Calculations on triclinic RuZr4 in P-1, triclinic with GGA-PBEsol yield a cell volume of 99.66 Å³ and a number of atoms in the cell of 5.
With GGA-PBEsol, we obtain for CdTiO3 in Pnma a cell volume of 218.7 Å³ and a number of formula units Z of 4.
Calculations on trigonal Na9Ta2Te12V in P3m1, trigonal with PET-MAD-S 1.6 (machine-learned potential) yield a cell volume of 753.3 Å³ and a number of formula units Z of 1.
With rVV10, we obtain for tetragonal FeI4 in I-42m, tetragonal a cell volume (10 atoms) of 375.0 Å³.